With r2SCAN+rVV10, we obtain for CsGaS3 (space group No. 14) a cell volume V (20 atoms) of 565.0 Å³ and a volume per atom of 28.25 Å³.
With DFT (r2SCAN), we obtain for ZrTi4Ir (space group No. 12) a conventional cell volume (12 atoms) of 207.5 Å³ and a volume per atom of 17.29 Å³.
With DFT (LDA), we obtain for platinum (Pt) (space group No. 139) a cell volume V of 29.70 Å³, a number of atoms in the cell of 2 and a volume per atom of 14.85 Å³.
With DFT (r2SCAN), we obtain for SrSc2S4 (space group No. 97) a unit-cell volume of 367.7 Å³ and a number of formula units Z of 2.
Calculations on CaLa2Mg (space group No. 123) with DFT (r2SCAN) yield a unit cell volume of 144.7 Å³ and a number of formula units Z of 1.
Calculations on InGaS2 (space group No. 160) with PBE+D3(BJ) yield a cell volume V (hexagonal axes) of 284.9 Å³ and a number of formula units Z of 3.
With DFT (r2SCAN), we obtain for Ni47Cu16Sn (space group I4/mmm) a unit cell volume of 1386 Å³ and a number of formula units Z of 2.
Calculations on GaAl2BN4 (space group No. 121) with PET-OMAD-S (machine-learned potential) yield a unit cell volume (16 atoms) of 149.9 Å³.
With rev-vdW-DF2, we obtain for scandium trichloride (ScCl3) (space group No. 59) a unit cell volume of 199.4 Å³ and a number of formula units Z of 2.
Calculations on GeSiO4 (space group P-421m) with DFT-PBEsol yield a unit cell volume of 104.4 Å³ and a number of formula units Z of 2.
With vdW-DF-C09, we obtain for B1 zinc monoxide a cell volume of 78.22 Å³ and a number of formula units Z of 4.
With DFT-PBEsol, we obtain for B2 nickel monoaluminide (space group No. 221) a unit-cell volume of 23.46 Å³ and a number of atoms in the cell of 2.
Calculations on TlSbO3 (space group No. 148) with optB86b-vdW yield a conventional cell volume (hexagonal axes) of 534.9 Å³, a number of atoms in the cell of 30 and a volume per atom of 17.83 Å³.
With DFT-PBEsol, we obtain for Cd2Hg5Te7 (space group No. 160) a unit cell volume (hexagonal axes) of 1445 Å³ and a number of formula units Z of 3.
Calculations on Rh2In5 (space group No. 12) with DFT (r2SCAN) yield a cell volume V of 284.6 Å³ and a number of formula units Z of 2.
With DFT (r2SCAN), we obtain for B2 YZn a volume of the conventional unit cell of 45.25 Å³ and a number of formula units Z of 1.
Calculations on AlSi23C23N (space group No. 156) with DFT (r2SCAN) yield a unit-cell volume (Z = 1) of 495.8 Å³.
Calculations on V5Co (space group No. 10) with DFT (r2SCAN) yield a cell volume V of 75.33 Å³ and a number of formula units Z of 1.
With r2SCAN+D4, we obtain for digallium trisulfide (Ga2S3) (space group No. 14) a unit cell volume of 458.0 Å³, a number of atoms in the cell of 20 and a volume per atom of 22.90 Å³.
With DFT-PBEsol, we obtain for Sr2PtPd3Al4 (space group No. 115) a cell volume (10 atoms) of 196.0 Å³.
Calculations on Ti3Ni3BSi2 (space group No. 189) with DFT-PBEsol yield a unit-cell volume (9 atoms) of 107.8 Å³.
With r2SCAN+U, we obtain for Cs3K2PuF9 (space group P-3m1) a conventional cell volume (Z = 1) of 344.7 Å³.
Calculations on Sc4InGa (space group No. 187) with MACE-MPA-0 (machine-learned potential) yield a unit-cell volume of 132.5 Å³ and a number of formula units Z of 1.
With DFT (r2SCAN), we obtain for Ni3Ir7 (space group No. 12) a volume of the unit cell of 266.4 Å³ and a number of atoms in the cell of 20.
Calculations on HfNiAu (space group I4mm) with DFT (r2SCAN) yield a cell volume of 96.90 Å³ and a number of formula units Z of 2.
With DFT (r2SCAN), we obtain for La2MnFeSi4 (space group No. 38) a volume of the conventional unit cell (Z = 2) of 305.3 Å³.
With PET-OMat-S (machine-learned potential), we obtain for yttrium monoaluminate (YAlO3) (space group No. 26) a unit-cell volume (Z = 2) of 112.7 Å³.
With PET-OMAD-S (machine-learned potential), we obtain for ordered Zn0.75Cd0.25Te (space group No. 215) a cell volume of 236.0 Å³ and a number of atoms in the cell of 8.
Calculations on Na2AgNbO2 (space group No. 187) with DFT (r2SCAN) yield a unit cell volume (6 atoms) of 83.58 Å³.
Calculations on Ti2CdN (space group No. 63) with r2SCAN+rVV10 yield a unit cell volume of 223.1 Å³ and a number of formula units Z of 4.
Calculations on TlCu3Ti2Te5 (space group Cmcm) with DFT (r2SCAN) yield a unit cell volume of 1078 Å³ and a number of atoms in the cell of 44.
Calculations on Ag6AuSn (space group No. 25) with DFT (r2SCAN) yield a cell volume V of 144.2 Å³ and a number of formula units Z of 1.